DFT results

When CoPtCl₆ (C2/c) is calculated with r2SCAN+U+rVV10, the conduction-band effective mass is 4.90 m_e. When Ruddlesden-Popper Sr2SnO4 (I4/mmm) (at 3 GPa) is calculated with AM05, the conduction-band effective mass is 0.36 m_e.